Computed values

[PBEsol+DMFT] tetragonal SrHfO₃, Rh dopant on a Hf site, 1 in every 6 substituted: largest lasting moment of a d shell in the paramagnet = 0.813 μB, largest instantaneous moment of a d shell = 1.400 μB
[PBEsol+DMFT] TiAlSi (space group P3₂12, No. 153): largest lasting moment of a d shell in the paramagnet = 0.196 μB, largest instantaneous moment of a d shell = 1.664 μB, mass enhancement of the quasiparticles = 1.151
[PBEsol+DMFT] L12 TaRh₃ (space group Pm-3m, No. 221): largest lasting moment of a d shell in the paramagnet = 0.062 μB, largest instantaneous moment of a d shell = 1.262 μB, mass enhancement of the quasiparticles = 1.130
[PBEsol+DMFT] Ru₂W₃CN₄ (space group P3m1, No. 156), keeping the Ti₂W₃CN₄ lattice: largest lasting moment of a d shell in the paramagnet = 0.299 μB, largest instantaneous moment of a d shell = 1.698 μB, mass enhancement of the quasiparticles = 1.200
[PBEsol+DMFT] CuTi₂Sb₃ (space group P-4m2, No. 115): largest lasting moment of a d shell in the paramagnet = 0.245 μB, largest instantaneous moment of a d shell = 1.665 μB, mass enhancement of the quasiparticles = 1.210
[PBEsol+DMFT] Ba₂LaRuS₃O₃ (space group Fmm2, No. 42): largest lasting moment of a d shell in the paramagnet = 2.300 μB, largest instantaneous moment of a d shell = 2.646 μB
[PBEsol+DMFT] Ni₂In (space group Fd-3m, No. 227): largest lasting moment of a d shell in the paramagnet = 0.189 μB, largest instantaneous moment of a d shell = 1.013 μB, mass enhancement of the quasiparticles = 1.716
[PBEsol+DMFT] Pb2CoTeO6 (space group R-3): largest lasting moment of a d shell in the paramagnet = 2.857 μB, largest instantaneous moment of a d shell = 2.884 μB
[PBEsol+DMFT] MnFe₃PtNi₃ (space group Cm, No. 8), shear strain of +3.6% between the [010] and [001] directions (remark: not the ground state): largest lasting moment of a d shell in the paramagnet = 3.095 μB, largest instantaneous moment of a d shell = 3.376 μB
[PBEsol+DMFT] Ta₅Cr₂ (space group R-3m, No. 166): largest lasting moment of a d shell in the paramagnet = 0.303 μB, largest instantaneous moment of a d shell = 1.919 μB, mass enhancement of the quasiparticles = 1.126
[PBEsol+DMFT] BaNiS₃ (space group P6₃/mmc, No. 194): largest lasting moment of a d shell in the paramagnet = 0.031 μB, largest instantaneous moment of a d shell = 1.103 μB
[PBEsol+DMFT] CuTi₂P₃ (space group P-4m2, No. 115): largest lasting moment of a d shell in the paramagnet = 0.123 μB, largest instantaneous moment of a d shell = 1.590 μB, mass enhancement of the quasiparticles = 1.123
[PBEsol+DMFT] h-TiAl₂, under 4.5 GPa: largest lasting moment of a d shell in the paramagnet = 0.110 μB, largest instantaneous moment of a d shell = 1.651 μB, mass enhancement of the quasiparticles = 1.150
[PBEsol+DMFT] BaYCo₄P₄ (space group P4/mmm, No. 123), (101) surface, film 3.5 angstroms in thickness: largest lasting moment of a d shell in the paramagnet = 0.503 μB, largest instantaneous moment of a d shell = 1.449 μB, mass enhancement of the quasiparticles = 1.680
[PBEsol+DMFT] Ni₂Pd₈Ga (space group C2/m, No. 12): largest lasting moment of a d shell in the paramagnet = 0.785 μB, largest instantaneous moment of a d shell = 1.053 μB
[PBEsol+DMFT] Rh₂CoIn (space group I4/mmm, No. 139): largest lasting moment of a d shell in the paramagnet = 1.816 μB, largest instantaneous moment of a d shell = 1.993 μB